Rb3ICl2F6 in C2/m by DFT-PBEsol → average bond length from Cl to its 2 closest atoms 1.872 Å, average bond length from I to its 2 closest atoms 2.101 Å